r2SCAN+rVV10 predicts that Am₂RaSi₂S₈ (Cc, monoclinic) has a unit cell volume (52 atoms) of 1282 Å³.